DFT results

formula; case; theory; mean Grüneisen parameter at 300 K; heat capacity at constant pressure at 300 K [J/(mol K)]; entropy at 298.15 K [J/(mol K)]; experiment
zinc-blende cadmium sulphide (CdS); at 2 GPa; DFT (PBE); 0.376; 46.38; 73.48; CdS (wurtzite, P63mc) at ambient pressure: Grüneisen parameter = -0.8 (low-temperature limit, from thermal expansion), heat capacity = 48.6 J/(mol K) (single crystal, 298 K), standard entropy = 71 J/(mol K) (298 K)
zinc-blende mercury sulfide (HgS); -; DFT (PBEsol); 0.337; 47.00; 87.46; heat capacity = 48.8 J/(mol K) (sphalerite, 300 K), standard entropy = 19.9 cal/(mol K) (metacinnabar)